Crystal, Space group, System, Method, Result
ordered Ga0.5Al0.5Sb, "R3m, rhombohedral", -, Boltzmann equation in r2SCAN+rVV10, directionally averaged lattice thermal conductivity κL at 300 K from the r2SCAN phonon BTE 40.06 W/m·K; phonon thermal conductivity of a polycrystal with 50 nm grains at 300 K from r²SCAN with van der Waals interactions 7.5 W/m·K
Li2NiO2, Immm, temperature: 300, Boltzmann equation in r2SCAN+rVV10, directionally averaged lattice thermal conductivity κL at 300 K from the r2SCAN phonon BTE 35.11 W/m·K